{"formula": "monoclinic hafnium oxide", "case": "substitutional N on the O site adjacent to substitutional C on the O site", "xc": "HSE06", "remark": "a level of C_O–N_O may be missing; shallow levels aren't counted", "minimum stable defect charge q [e]": -3}
{"formula": "gallium arsenide (GaAs)", "case": "vacant Ga site adjacent to substitutional Be on the Ga site", "xc": "HSE06", "remark": "Be_Ga–v_Ga can rearrange into a lower defect; shallow levels aren't counted", "minimum stable defect charge q [e]": -4}
{"formula": "baddeleyite (zirconia)", "case": "substitutional Ti on the Zr site adjacent to substitutional Sc on the Zr site", "xc": "HSE06", "remark": "shallow levels aren't counted", "minimum stable defect charge q [e]": -2}
{"formula": "sinoite (disilicon dinitride oxide)", "case": "vacant Si site adjacent to an O-on-N antisite defect", "xc": "HSE06", "remark": "O_N–v_Si(-3) may not be converged; O_N–v_Si can rearrange into a lower defect; shallow levels aren't counted", "minimum stable defect charge q [e]": -3}
{"formula": "h-boron nitride", "sg": "P63/mmc, No. 194", "case": "N-on-B antisite defect adjacent to a N-on-B antisite defect", "xc": "HSE06", "remark": "the host may rearrange around N_B–N_B(-1); shallow levels aren't counted", "minimum stable defect charge q [e]": -1}
{"formula": "gallium nitride (GaN)", "case": "F in an interstitial position adjacent to substitutional C on the N site", "xc": "HSE06", "remark": "C_N–F_i can rearrange into a lower defect; shallow levels aren't counted", "minimum stable defect charge q [e]": -2}
{"formula": "zircon-type hafnium silicate", "case": "substitutional P on the Si site adjacent to substitutional N on the O site", "xc": "HSE06", "remark": "N_O–P_Si(-4) has rearranged away from the named sites; some electrons of N_O–P_Si(-4) may be the host's own; shallow levels aren't counted", "minimum stable defect charge q [e]": -4}
{"formula": "zinc-blende ZnS", "sg": "F-43m", "case": "Na on Zn's site next to a vacancy of Zn", "xc": "HSE06", "remark": "Na_Zn–v_Zn can rearrange into a lower defect; shallow levels aren't counted", "minimum stable defect charge q [e]": -3}